formula & symmetry & theory & result \\
\hline
Ca1 Ni2 P4 & I4/mmm, No. 139 & r2SCAN & principal EFG component V$_{zz}$ at the Ca site -2.59 ×10²¹ V/m²; electric field gradient asymmetry η at the calcium nucleus 0.00; Ca quadrupolar coupling constant C$_{Q}$ (absolute value) 2.55 MHz; highest nuclear quadrupole resonance frequency of calcium 0.547 MHz; principal EFG component V$_{zz}$ at the Ni site -1.81 ×10²¹ V/m²; electric field gradient asymmetry η at the nickel nucleus 0.00 \\
O2 Sc2 Sn1 & I4/mmm, No. 139 & r2SCAN & principal EFG component V$_{zz}$ at the Sc site 2.79 ×10²¹ V/m²; electric field gradient asymmetry η at the scandium nucleus 0.00; Sc quadrupolar coupling constant C$_{Q}$ (absolute value) 14.9 MHz; highest nuclear quadrupole resonance frequency of scandium 3.18 MHz; principal EFG component V$_{zz}$ at the Sn site -32.1 ×10²¹ V/m²; electric field gradient asymmetry η at the tin nucleus 0.00 \\
P2 Sn1 Zr5 & I4/mcm, No. 140 & r2SCAN & principal EFG component V$_{zz}$ at the Sn site 2.92 ×10²¹ V/m²; electric field gradient asymmetry η at the tin nucleus 0.00; principal EFG component V$_{zz}$ at the P site 2.29 ×10²¹ V/m²; electric field gradient asymmetry η at the phosphorus nucleus 0.10 \\
C$_{18}$H$_{12}$CuIN$_{6}$S$_{2}$ & P$\bar{1}$, No. 2 & r²SCAN+rVV10 & principal EFG component V$_{zz}$ at the Cu site -5.25 ×10²¹ V/m²; electric field gradient asymmetry η at the copper nucleus 0.17; Cu quadrupolar coupling constant C$_{Q}$ (absolute value) 27.9 MHz; highest nuclear quadrupole resonance frequency of copper 14.0 MHz; principal EFG component V$_{zz}$ at the I site 27.1 ×10²¹ V/m²; electric field gradient asymmetry η at the iodine nucleus 0.57 \\
Re6 S11 Sr2 & R$\bar{3}$c, No. 167 & r2SCAN & principal EFG component V$_{zz}$ at the Sr site -3.99 ×10²¹ V/m²; electric field gradient asymmetry η at the strontium nucleus 0.00; Sr quadrupolar coupling constant C$_{Q}$ (absolute value) 29.4 MHz; highest nuclear quadrupole resonance frequency of strontium 4.90 MHz; principal EFG component V$_{zz}$ at the Re site 9.60 ×10²¹ V/m²; electric field gradient asymmetry η at the rhenium nucleus 0.51 \\
C24H32Lu2O22 & P-1 & r²SCAN+rVV10 & principal EFG component V$_{zz}$ at the Lu site 4.65 ×10²¹ V/m²; electric field gradient asymmetry η at the lutetium nucleus 0.84; Lu quadrupolar coupling constant C$_{Q}$ (absolute value) 393 MHz; highest nuclear quadrupole resonance frequency of lutetium 77.8 MHz \\
PbC$_{10}$N$_{2}$H$_{8}$Br$_{2}$ & C2/m, No. 12 & r²SCAN+rVV10 & principal EFG component V$_{zz}$ at the N site -7.93 ×10²¹ V/m²; electric field gradient asymmetry η at the nitrogen nucleus 0.28; N quadrupolar coupling constant C$_{Q}$ (absolute value) 3.92 MHz; highest nuclear quadrupole resonance frequency of nitrogen 3.22 MHz; principal EFG component V$_{zz}$ at the Pb site -1.05 ×10²¹ V/m²; electric field gradient asymmetry η at the lead nucleus 0.29 \\
As3 La2 P1 Pd4 & P$\bar{4}$m2, No. 115 & r2SCAN & principal EFG component V$_{zz}$ at the La site -2.60 ×10²¹ V/m²; electric field gradient asymmetry η at the lanthanum nucleus 0.04; La quadrupolar coupling constant C$_{Q}$ (absolute value) 12.9 MHz; highest nuclear quadrupole resonance frequency of lanthanum 2.77 MHz; principal EFG component V$_{zz}$ at the P site -4.20 ×10²¹ V/m²; electric field gradient asymmetry η at the phosphorus nucleus 0.00 \\
Bi2 Cl7 Li1 & P$\bar{1}$, No. 2 & r²SCAN+rVV10 & principal EFG component V$_{zz}$ at the Li site -0.073 ×10²¹ V/m²; electric field gradient asymmetry η at the lithium nucleus 0.40; Li quadrupolar coupling constant C$_{Q}$ (absolute value) 0.071 MHz; highest nuclear quadrupole resonance frequency of lithium 0.036 MHz \\
Mg3Ag12Ga & P4/mmm & r2SCAN & principal EFG component V$_{zz}$ at the Ga site -0.56 ×10²¹ V/m²; electric field gradient asymmetry η at the gallium nucleus 0.00; Ga quadrupolar coupling constant C$_{Q}$ (absolute value) 2.31 MHz; highest nuclear quadrupole resonance frequency of gallium 1.16 MHz \\
Sr2NiZn7 & P-4m2 & r2SCAN & principal EFG component V$_{zz}$ at the Sr site -0.24 ×10²¹ V/m²; electric field gradient asymmetry η at the strontium nucleus 0.86; Sr quadrupolar coupling constant C$_{Q}$ (absolute value) 1.77 MHz; highest nuclear quadrupole resonance frequency of strontium 0.277 MHz; principal EFG component V$_{zz}$ at the Ni site 0.39 ×10²¹ V/m²; electric field gradient asymmetry η at the nickel nucleus 0.00 \\
Ga1 Ni3 & P6$_{3}$/mmc, No. 194 & r2SCAN & principal EFG component V$_{zz}$ at the Ni site -2.81 ×10²¹ V/m²; electric field gradient asymmetry η at the nickel nucleus 0.32; Ni quadrupolar coupling constant C$_{Q}$ (absolute value) 11.0 MHz; highest nuclear quadrupole resonance frequency of nickel 5.60 MHz; principal EFG component V$_{zz}$ at the Ga site -0.94 ×10²¹ V/m²; electric field gradient asymmetry η at the gallium nucleus 0.39 \\